Simulation summary

MoSb2O6 [P-1, no. 2], conduction electrons
functional: r2SCAN + SOC
Seebeck coefficient at 300 K (doping 1e+18 per cm³): -576 μV/K
Seebeck coefficient at 300 K (doping 1e+19 per cm³): -378 μV/K
Seebeck coefficient at 300 K (doping 1e+20 per cm³): -181 μV/K
Seebeck coefficient at 300 K (doping 1e+21 per cm³): -28 μV/K

ScCl3 [R-3, no. 148], conduction electrons
functional: HSE06 + SOC
Seebeck coefficient at 300 K (doping 1e+18 per cm³): -800 μV/K
Seebeck coefficient at 300 K (doping 1e+19 per cm³): -601 μV/K
Seebeck coefficient at 300 K (doping 1e+20 per cm³): -403 μV/K
Seebeck coefficient at 300 K (doping 1e+21 per cm³): -204 μV/K

CdSiN2 [I-42d, no. 122], holes in the valence band
functional: r2SCAN + SOC
Seebeck coefficient at 300 K (doping 1e+18 per cm³): 626 μV/K
Seebeck coefficient at 300 K (doping 1e+19 per cm³): 429 μV/K
Seebeck coefficient at 300 K (doping 1e+20 per cm³): 240 μV/K
Seebeck coefficient at 300 K (doping 1e+21 per cm³): 109 μV/K

MgRuSn4 [I4/mcm, no. 140], holes in the valence band
functional: HSE06 + SOC
Seebeck coefficient at 300 K (doping 1e+18 per cm³): 6 μV/K
Seebeck coefficient at 300 K (doping 1e+19 per cm³): 7 μV/K
Seebeck coefficient at 300 K (doping 1e+20 per cm³): 9 μV/K
Seebeck coefficient at 300 K (doping 1e+21 per cm³): 3 μV/K

InTeS [P21/c, no. 14], conduction electrons
functional: HSE06 + SOC
Seebeck coefficient at 300 K (doping 1e+18 per cm³): -402 μV/K
Seebeck coefficient at 300 K (doping 1e+19 per cm³): -211 μV/K
Seebeck coefficient at 300 K (doping 1e+20 per cm³): -75 μV/K

ReTeS [F-43m, no. 216], holes in the valence band
functional: r2SCAN + SOC
remark: The undoped crystal's own electrons and holes change the coefficient by 10 μV/K or more up to 10¹⁹ per cm³ at 300 K, up to 10¹⁹ at 600 K and up to 10²⁰ at 900 K, and the second set's often at heavier doping and lower temperature too. Those values hang on the gap, and on giving electrons and holes the same relaxation time. r2SCAN usually makes a gap too narrow. HSE06 gives these bands a gap of 0.43 eV
Seebeck coefficient at 300 K (doping 1e+18 per cm³): 128 μV/K
Seebeck coefficient at 300 K (doping 1e+19 per cm³): 216 μV/K
Seebeck coefficient at 300 K (doping 1e+20 per cm³): 78 μV/K

SrNb2O3(PO4)2 [R-3m], electrons
functional: r2SCAN + SOC
Seebeck coefficient at 300 K (doping 1e+18 per cm³): -519 μV/K
Seebeck coefficient at 300 K (doping 1e+19 per cm³): -324 μV/K
Seebeck coefficient at 300 K (doping 1e+20 per cm³): -147 μV/K
Seebeck coefficient at 300 K (doping 1e+21 per cm³): -133 μV/K

Rb2C6O4Br2·2H2O [P21/c, no. 14], conduction electrons
functional: HSE06 + SOC
remark: The electrons are so heavy that they may hop rather than move in bands, which the calculation assumes
Seebeck coefficient at 300 K (doping 1e+18 per cm³): -738 μV/K
Seebeck coefficient at 300 K (doping 1e+19 per cm³): -539 μV/K
Seebeck coefficient at 300 K (doping 1e+20 per cm³): -340 μV/K
Seebeck coefficient at 300 K (doping 1e+21 per cm³): -132 μV/K